Simulation summary

At the r2SCAN+rVV10 level, the (001) surface of ZrNbFe4Sn2 (P4/mmm) shows a surface energy γ of 1.93 J/m^2.
According to r2SCAN, Cu2RhO5 (C2/c) has a shear modulus of 80 GPa and an E-modulus of 209 GPa.
At the r2SCAN level, PdRhTe (Pnma) shows an elastic tensor component C44 of 34.0 GPa, an elastic tensor component C55 of 40.2 GPa and an elastic tensor component C66 of 24.8 GPa.
At the r2SCAN level, Li4PdCrO6 (C2) shows an average electron effective mass of 12.00 mₑ.
According to PBEsol + spin-orbit coupling, Hf3AlN (Cmcm) has a ΔSC of 0.017 meV, a London penetration length of 60 nm, a superconducting coherence length of 3800 nm, an electronic specific heat coefficient γ including electron-phonon enhancement of 7.9 mJ/(K² mol of formula units), a N(EF) for both spins of 0.50 per eV per atom and a plasma frequency of 3.8 eV.
At the PBEsol level, Fe7Rh2Ga (P4/mmm) shows a magnetic moment per atom of 1.77 μ_B/atom.
At the r2SCAN+rVV10 level, MgZnSn2As4 (I-4) shows a shear modulus of 29 GPa and an E-modulus of 75 GPa.
At the HSE06 level, substitutional In on the Ge site (site 1 of 3) in a sheet of Ge4SSe3 (1-in-16 replacement) (remark: doubtful: the k-mesh, or the interpolation on it, may be too coarse) shows a theoretical largest Eg near the Fermi energy of 0.338 eV, a net magnetic moment of the simulation cell (spin only) of 1 μ_B and a highest spin magnetic moment among all atomic sites of 0.235 μ_B.
According to r2SCAN, Cs2AgZn(SCN)5 (Pmn21) has an average Bader charge of Cs of 0.89 e, an average Bader charge of Ag of 0.47 e, an average Bader charge of Zn of 1.38 e, an average Bader charge of C of 0.53 e, an average Bader charge of N of -1.46 e and an average Bader charge of S of 0.20 e.
At the r2SCAN+rVV10 shifted to the HSE06 gap level, C6H18Cl2MnN18O4 (P3) shows a long-wavelength refractive index of 1.67, a high-frequency dielectric constant of 2.78, a RI at 589 nm of 1.69, a long-wavelength birefringence of 0.055, a 589 nm birefringence of 0.059 and a νd of 52.
According to r2SCAN+rVV10, NbTeI3 (P2/c) has a density of 5.59 g cm⁻³, a formation energy ΔEcp relative to the most competing phases of -17 meV atom⁻¹ and a crystal binding energy relative to isolated atoms of 3.28 eV per atom.
At the RPA@r2SCAN level, normal spinel Mg2SnO4 (Fd-3m) shows an E_form of -2.56 eV per atom.
According to HSE06, Sn2SSe3 (P-1) has a theoretical direct gap Eg,dir of 1.226 eV.
At the LDA level, B substituting for Ge (site 2 of 4) in SnGe5 (C2221) (1 in 20) shows an electronic density of states near the Fermi level (within about 0.4 eV) of 0.157 states/eV per atom.
According to PBEsol, CrPt8 (I4/mmm) has an EPC constant λ for minority-spin electrons of 0.33 and a λtr (minority spin) of 0.35.
At the r2SCAN level, the interface between Al3Cd and a-HfO2 (remark: a learned potential made the glass) shows a work function of the separated electrode of 4.13 eV and a work of separation with slabs frozen at the interface geometry of 2.01 J/m^2.
At the HSE06 level, NaNbSe2 (P-6m2) shows an E_form of -1.16 eV per atom.
According to r2SCAN, HfN on InGaP2(110) has an energy per unit interface area of 1.28 J/m^2.
According to B3LYP, Mg2CdBN3 (P63/mmc) has a theoretical direct gap Eg,dir of 1.176 eV.
According to r2SCAN, Hf3Co8Pd (R3m) has an electronic density of states N(EF) with SO coupling of 0.84 per eV per atom.
At the r2SCAN+rVV10 with HSE06 band edges level, Nb3Sn(100) (Pm-3n) on Bi2MoO6(100) (Pca21) (remark: this method failed a lab check: a barrier's change between two metals on one substrate) shows an electron Schottky barrier of 0.25 eV and a hole Schottky barrier of 2.79 eV.
At the r2SCAN level, MgVRuIr (F-43m) shows a mean atoms-in-molecules (AIM) basin volume for Mg of 4.5 Å^3, a mean atoms-in-molecules (AIM) basin volume for V of 9.2 Å^3, a mean atoms-in-molecules (AIM) basin volume for Ru of 18.9 Å^3 and a mean atoms-in-molecules (AIM) basin volume for Ir of 22.6 Å^3.
According to r2SCAN, Sc6IrO12 (R-3) has a bulk modulus of 178 GPa.
According to r2SCAN, LaMg2VN4 (Pmn21) (at T = 300 K) has a phononic part of the thermal conductivity for heat flow along the crystallographic a axis of 9.9 W/(m·K), a lattice thermal conductivity along the b axis of 4.9 W/(m·K) and a lattice part of the thermal conductivity along c of 7.2 W/(m·K).
According to r2SCAN, La2Ti2O7 (C2/m) has a bulk modulus of 93 GPa.
According to HSE06, Li2Ba2BiP (P-6m2) has a theoretical min. direct gap of 1.19 eV, a theoretical band-gap energy (incl. SOC) of 0.65 eV and a theoretical min. direct gap (incl. SOC) of 0.67 eV.
At the r2SCAN level, SrCuTeO6 (P312) shows a shear modulus of 46.0 GPa, an E-modulus of 120 GPa, a lateral contraction ratio ν of 0.30, a density of 5.10 g cm⁻³, a bulk modulus of elasticity of 94.4 GPa and an elastic anisotropy index Aᵁ of 0.91.
At the r2SCAN level, BaC6 (P63/mmc) shows an ε″ (interband, 0.5 eV) of 28, an ε″ (interband, 0.75 eV) of 8.5, an ε″ (interband, 1 eV) of 4.1, an ε″ (interband, 1.25 eV) of 2.2, an ε″ (interband, 1.5 eV) of 1.2 and an ε″ (interband, 2 eV) of 1.6.
At the r2SCAN+rVV10 with HSE06 band edges level, a Cu-site vacancy in AgCuAl2Te4 (I-42m) (growth conditions giving the lowest defect formation energy) shows a midgap formation energy of -0.32 eV.
According to r2SCAN, the MoSi2/InGaP2(001) interface has an energy per unit interface area of 1.71 J/m^2.
According to r2SCAN, CdZnSi2As4 (I-4) has a shortest Si–As distance of 2.36 Å, a shortest Zn–As distance of 2.48 Å and a shortest Cd–As distance of 2.61 Å.
At the r2SCAN+rVV10 level, Li2(OH)Cl (P4mm) shows an ab-plane hole mass of 2.1 mₑ and an effective mass of holes in the c direction of 1.9 mₑ.